DFT results

At the HSEsol level, TaInS2 (P-6m2) shows a volume of the unit cell of 79.56 Å³ and a number of atoms in the cell of 4.